Y2PbSnGe2 (yttrium lead tin germanide) (Pmmn), (0 0 1) surface plane, slab: large by the study of adsorption in HSE06 (starting from r2SCAN's structures) => adsorption energy of O by HSE06 1.22 eV